Computed values

VTaGe4 [C2/m] (at 20 GPa) was studied in PBEsol+DMFT, where its Sommerfeld parameter γ equals 4.908 mJ/(mol K²).
Within PBEsol+DMFT, BC2V6 [R-3] ((0001)-plane biaxial strain: +1%) is found to have a Sommerfeld parameter γ of 24.858 mJ/(mol K²).
Within PBEsol+DMFT, W2Mo2CrC5 [Pm] (Amm2 ordering, 25% unlike pairs) is found to have a Sommerfeld parameter γ of 5.01 mJ/(mol K²).
Within PBEsol+DMFT, MoSi2C3 [P63mc] is found to have a Sommerfeld parameter γ of 3.084 mJ/(mol K²).
MgZrRh [Pnma] was studied in PBEsol+DMFT, where its Sommerfeld parameter γ equals 4.698 mJ/(mol K²).
Within PBEsol+DMFT, the (100) surface of Ti2In5 [P4/mbm] (5.0 Å film) is found to have a Sommerfeld parameter γ of 46.067 mJ/(mol K²).
TaCo2Ni [P4/mmm] was studied in PBEsol+DMFT, where its Sommerfeld parameter γ equals 21.596 mJ/(mol K²).
Within PBEsol+DMFT, Ca2RuO4 [Cmce] (P = 4 GPa) is found to have a Sommerfeld parameter γ of 46.970 mJ/(mol K²).
Ca2CuO3 [Immm] (P = 10 GPa) was studied in PBEsol+DMFT (remark: doubtful: the run may have ended in a false, metastable or unconverged electronic or spin state), where its Sommerfeld parameter γ equals 5.382 mJ/(mol K²).
Within PBEsol+DMFT, Fe7Co [Fm-3m] is found to have a Sommerfeld parameter γ of 161.20 mJ/(mol K²).
Within PBEsol+DMFT, VWAsP(010) surface [Pmn21] (5.7 Å slab) is found to have a Sommerfeld parameter γ of 9.604 mJ/(mol K²).
Ti4Co2AuIn4 [P2/m] was studied in PBEsol+DMFT, where its Sommerfeld parameter γ equals 22.46 mJ/(mol K²).